Calculated properties

The (001) surface of Sc2YTe4 in C2/m (12.8 Å film) was studied in HSE, where its theoretical band gap equals 0.0 eV.
AlRh3Sr2 in R-3m was studied in PBEsol+DMFT, where its theoretical band gap equals 0.0 eV.